With Meep, on r2SCAN with the gap of HSE06, we obtain for the titanium tin tungsten oxide TiSnWO6 (P2_1/c) an efficiency of a flat lens's zone at 532 nm of 25 %.
Calculations on the gallium aluminum antimonide GaAlSb2 (P-4m2) with Meep, on r2SCAN with the gap of HSE06 yield an efficiency of a flat lens's zone at 532 nm of 11.2 %.